Computed values

P-3m1 HfSe2(0001) on C2/c Bi2Ti4O11(201), fit 2 | r2SCAN+rVV10 with HSE06 band edges | VBO (HfSe2 relative to Bi2Ti4O11): 2.79 eV | CBO (HfSe2 relative to Bi2Ti4O11): 0.237 eV
tetragonal KrF2 (112) on a tetragonal CdGeAs2 (110) substrate | r2SCAN+rVV10 with HSE06 band edges | VBO (KrF2 relative to CdGeAs2): -3.54 eV | CBO (KrF2 relative to CdGeAs2): 0.65 eV
rhombohedral GeTe (11-20) on a monoclinic Sr2B2O5 (001) substrate | r2SCAN+rVV10 with HSE06 band edges | VBO (GeTe relative to Sr2B2O5): 3.85 eV | CBO (GeTe relative to Sr2B2O5): -1.62 eV
cubic MgS (100) on an antifluorite Na2Te (111) substrate | r2SCAN+rVV10 with HSE06 band edges | VBO (MgS relative to Na2Te): -0.882 eV | CBO (MgS relative to Na2Te): 0.232 eV
L-Mg2NF (001) on a cubic InAs (110) substrate | r2SCAN+rVV10 with HSE06 band edges | VBO (Mg2NF relative to InAs): -0.546 eV | CBO (Mg2NF relative to InAs): 2.84 eV
trigonal La2O3 (0001) on a cubic CdF2 (111) substrate | r2SCAN+rVV10 with HSE06 band edges | VBO (La2O3 relative to CdF2): 1.77 eV | CBO (La2O3 relative to CdF2): 1.82 eV
hexagonal MoS2 (0001) on a cubic GaAs (110) substrate | r2SCAN+rVV10 with HSE06 band edges | VBO (MoS2 relative to GaAs): -0.496 eV | CBO (MoS2 relative to GaAs): -0.356 eV
Pcca BiGaO3(001) on Cmcm Ta3N5(110) | r2SCAN+rVV10 with HSE06 band edges | VBO (BiGaO3 relative to Ta3N5): -0.720 eV | CBO (BiGaO3 relative to Ta3N5): -0.0145 eV
rhombohedral La4Ti3O12 (0001) on a rhombohedral MoS2 (0001) substrate | r2SCAN+rVV10 with HSE06 band edges | VBO (La4Ti3O12 relative to MoS2): -0.687 eV | CBO (La4Ti3O12 relative to MoS2): 2.40 eV
cubic Ge (110) on an orthorhombic Sb2S3 (100) substrate | r2SCAN+rVV10 with HSE06 band edges | VBO (Ge relative to Sb2S3): 1.62 eV | CBO (Ge relative to Sb2S3): 0.51 eV
c-BN (110) on a rhombohedral MgPdF6 (01-12) substrate | r2SCAN+rVV10 with HSE06 band edges | VBO (BN relative to MgPdF6): 2.71 eV | CBO (BN relative to MgPdF6): 4.27 eV
tetragonal CdSnP2 (101) on a tetragonal CuInSe2 (101) substrate, fit 2 | r2SCAN+rVV10 with HSE06 band edges (remark: this method missed its lab check) | VBO (CdSnP2 relative to CuInSe2): 0.30 eV | CBO (CdSnP2 relative to CuInSe2): 0.76 eV
orthorhombic YBO3 (100) on a fluorite-type RaF2 (110) substrate | r2SCAN+rVV10 with HSE06 band edges | VBO (YBO3 relative to RaF2): 1.66 eV | CBO (YBO3 relative to RaF2): 0.97 eV
Fm-3m KCl(110) on Ia-3d Y3Al5O12(110), fit 2 | r2SCAN+rVV10 with HSE06 band edges | VBO (KCl relative to Y3Al5O12): -1.10 eV | CBO (KCl relative to Y3Al5O12): -0.753 eV
tetragonal AlInAs2 (112) [zincblende (110)] on an orthorhombic LaScO3 (001) substrate | r2SCAN+rVV10 with HSE06 band edges | VBO (AlInAs2 relative to LaScO3): 3.01 eV | CBO (AlInAs2 relative to LaScO3): -1.44 eV
orthorhombic P (010) on a X1-La2SiO5 (010) substrate | r2SCAN+rVV10 with HSE06 band edges | VBO (P relative to La2SiO5): 2.85 eV | CBO (P relative to La2SiO5): -3.00 eV